First-principles data

At the r2SCAN meta-GGA level, FeV2O4 [I41/amd] shows a D_calc of 5.01 g/cm^3, an energy relative to competing phases of 0 meV per atom and a D(E_F) of 0.48 per eV per atom. When FeV2O4 (spinel, Fd-3m) is measured, the density is 4.86 g/cm³ (X-ray density).

At the r2SCAN+rVV10 level, Sr5N2Se2 [C2/m, no. 12] shows an elastic tensor component C46 of 2.5 GPa.

At the r2SCAN meta-GGA level, ZrTiIr2 [P4/mmm, no. 123] shows a resistivity–mean free path product along the worst axis of 11.7 ×10⁻¹⁶ Ω m² and a spin polarization of the current of 4 %.

At the r2SCAN meta-GGA level, Ce(AsO4)F [Pnma, no. 62] shows an ε_inf of 4.39, a phonon contribution to the static permittivity of 12.3, a n of 2.10, an optical birefringence of 0.127, a reflectance in the transparent region below the gap of 0.125 and a high-frequency polarizability α_∞ of 13.1 Å³ per formula unit.

At the DFT (PBEsol) level, ZnAl2O4 spinel [Fd-3m] (-1% biaxial strain in the (110) plane) shows a strain energy per atom of 2.404 meV per atom and an average in-plane stress (σ_xx + σ_yy)/2 (tensile > 0) of -4.102 GPa.

At the DFT (PBEsol) level, LiCd2GaTe4 [I-42m, no. 121] (external pressure of 6 GPa) (remark: without LO-TO splitting) shows a highest phonon wavenumber at q = 0 (without LO–TO splitting) of 426 cm⁻¹.

According to r2SCAN meta-GGA, SrPd2P2 [I4/mmm, no. 139] has a phonon energy at 50% accumulation of the 77 K electrical resistivity of 9.1 meV.

At the r2SCAN meta-GGA level, HfNiPd [I4mm, no. 107] shows an intraband plasma frequency of 4.75 eV, a √⟨v_F²⟩ of 4.41 ×10⁵ m/s, a ρλ of 10.5 ×10⁻¹⁶ Ω m², a min. plasma freq. of 3.55 eV, a largest principal value of ω_p of 5.24 eV and a ρλ along the most favorable axis of 8.84 ×10⁻¹⁶ Ω m².

According to r2SCAN+rVV10 with HSE06 band edges, I4122 CdAs2(100) on P63/mmc BaAgSb(0001) has a VBO (film − the substrate) of -1.20 eV and a CBO (film − the substrate) of -0.647 eV.

At the HSE06 hybrid DFT level, CuNiS2 [Cmc21, no. 36] shows a magnitude of the largest Ni magnetic moment within atomic spheres of 0.93 Bohr magnetons.

At the DFT (PBEsol) level, IrFe8 [I4/mmm] (remark: doubtful) shows a length of lattice vector a of 7.386 Å, a c-axis length of 3.519 Å, a D_calc of 11.06 g/cm^3 and an average nearest-neighbor distance of 2.404 Å.

At the r2SCAN+U, at the ground state's structure level, LiBa4Lu3H6O6 [Im-3m, no. 229] shows a Ce(III) 5d level depth below E_C (est.) of 0.03 eV.

At the r2SCAN meta-GGA level, CaIr [P63/mmc, no. 194] shows a shortest Ir–Ir distance of 2.40 Å and a minimum Ca–Ir interatomic distance of 3.04 Å.

At the r2SCAN+D3(BJ) level, Sc2ZnSnO6 [R3, no. 146] shows a ΔH_f of -2.8 eV/atom.

According to r2SCAN+rVV10, GaUCl6 [C2/m, no. 12] has a Ga 4s orbital occupancy per atom of 1.9, an occupied Ga 4s band centre relative to the VBM of -2.33 eV, a Ga 4p orbital occupancy per atom of 0.8, a U 6d orbital occupancy per atom of 2.4, a U 5f orbital occupancy per atom of 2.7 and an occupied U 5f band centre relative to the VBM of -1.25 eV.

At the r2SCAN meta-GGA level, Bi3GaO6 [Cmc21, no. 36] shows a conduction-band density-of-states effective mass of 2.8 m_e, an effective conduction band density of states (300 K) of 1.2e+20 cm⁻³, a gap to the next-higher conduction band of 0.00 eV, a hole mass of 2.9 m_e, a density-of-states mass m_d* for holes of 3.9 m_e and a 300 K effective density of valence-band states N_V of 2e+20 cm⁻³.